Formula  Symmetry  Functional  Result
In₄SnO₇  Pmn2₁, orthorhombic  r²SCAN  cell volume (Z = 2) 428.4 Å³
Co₅PdCu₂O₂  I4/mmm, tetragonal  GGA-PBEsol  cell volume 218.5 Å³; number of formula units Z 2
IrRhCdPb  F-43m, cubic  r²SCAN  cell volume 277.9 Å³; number of atoms in the cell 16
TiGe₅  P2₁/m, monoclinic  r²SCAN  cell volume (72 atoms) 1396 Å³
LuIr₃B₂  P6/mmm, hexagonal  r²SCAN  cell volume 79.02 Å³; number of atoms in the cell 6
Mg₆In₅Al  Immm, orthorhombic  r²SCAN  cell volume (Z = 2) 528.5 Å³; volume per atom 22.02 Å³
K₂MnP₂O₇  P1, triclinic  r2SCAN+U  cell volume (Z = 1) 188.9 Å³; volume per atom 15.74 Å³
NaLiCu₂S₂  Immm, orthorhombic  GGA-PBEsol  cell volume 529.2 Å³; number of formula units Z 4